Simulation summary

At the DFT-r2SCAN level, CaZnHf2N4 (Cmcm) shows a cell volume per atom of 12 Å3/atom.
At the DFT-r2SCAN level, Mg3Y2CuAu (C2) (Amm2 order) shows a cell volume per atom of 23 Å3/atom.